Computed values

According to r2SCAN, Mg4HfAg5 (space group P4/mmm, No. 123) has an electronic density of states N(EF) with SO coupling of 0.37 per eV per atom.
According to r²SCAN+rVV10, Ba2Ca2Sb2F (space group I4/mmm, No. 139) has an electronic density of states N(EF) with SO coupling of 0.51 per eV per atom.
At the r2SCAN level, Cu3Sn3S8 (space group R-3m, No. 166) shows an electronic density of states N(EF) with SO coupling of 0.26 per eV per atom.
At the r²SCAN+rVV10 level, CaAgSn2Te4 (space group P2/m) shows an electronic density of states N(EF) with SO coupling of 0.24 per eV per atom.